When Li7IrO6 (space group R3, No. 146) is calculated with DFT (r2SCAN), the hull distance is 34 meV atom⁻¹, the atomization energy per atom is 4.28 eV/atom, the density ρ is 4.48 g/cm³ and the formation enthalpy with spin-orbit coupling is -1.775 eV/atom. We ran DFT (r2SCAN) on recoil-free γ-ray resonance absorption by ruthenium-99 in Ta11Ru (space group Immm, No. 71) and found that its Ru isomer shift relative to Ru metal is -0.01 mm/s, its Mössbauer quadrupole coupling of ruthenium is -0.05 mm/s, its Vzz at the Ru nucleus is -0.61 ×10²¹ V/m² and its ηQ(Ru) is 0.53. When SrCaCdAsP (space group Cmc2_1, No. 36) is calculated with hybrid DFT (HSE06), the density ρ is 4.449 g/cm³, the average nearest-neighbor distance is 2.817 Å, the lattice constant a is 4.334 Å, the b lattice parameter is 17.14 Å, the c-axis length is 6.954 Å and the avg. distance from P to its 8 NNs is 2.983 Å. When Ba4La2Cu6O13 (space group Fmmm, No. 69) is calculated with r²SCAN+U, the electron occupation of the 5p subshell per barium atom is 5.9, the normalized first moment of the occupied Ba 5p projected density of states about the VBM is -11.00 eV, the electron occupation of the 5d subshell per lanthanum atom is 1.2, the normalized first moment of the occupied La 5d projected density of states about the VBM is -2.90 eV, the electron occupation of the 4f subshell per lanthanum atom is 0.3 and the normalized first moment of the occupied La 4f projected density of states about the VBM is -1.67 eV.